First-principles data

formula  space group  method  result
FeCo4  I4/m, No. 87  r2SCAN  E above hull 7 meV per atom; cohesive energy (E_coh) 4.80 eV/atom; total DOS at the Fermi energy 0.73 per eV per atom; bare electronic specific heat coefficient γ 8.55 mJ/(mol K²); calculated density 8.70 g/cc
Sr3CaPt  C2/c, No. 15  r2SCAN+rVV10  E above hull 38 meV per atom; cohesive energy (E_coh) 3.26 eV/atom; total DOS at the Fermi energy 0.55 per eV per atom; bare electronic specific heat coefficient γ 6.50 mJ/(mol K²); calculated density 3.89 g/cc; spin-orbit-corrected formation energy per atom -0.397 eV/atom